Simulation summary

r²SCAN+SOC predicts that Mg replacing Sc (Mg(Sc)) in InTi2ScC (space group P2/m, No. 10) (1 in 6) has a density of states within about 0.4 eV of the Fermi level of 0.628 states/eV per atom. r²SCAN predicts that Os2Ce (space group Fd-3m, No. 227) has a formation energy of -0.23 eV per atom. r²SCAN predicts that Ba(O2)2 (space group P21/c) has a field gradient Vzz (Ba) of 6.71 ×10²¹ V/m², a field gradient's asymmetry (Ba) of 0.72, a quadrupole coupling size (Ba) of 38.3 MHz and a highest NQR line (Ba) of 20.7 MHz. r²SCAN predicts that Au4Ag4Pd (space group I4/mmm, No. 139) has a colour CIELAB (L*) of 84, a colour CIELAB (a*) of 3, a colour CIELAB (b*) of 12 and a colour CIELAB (C*) of 13.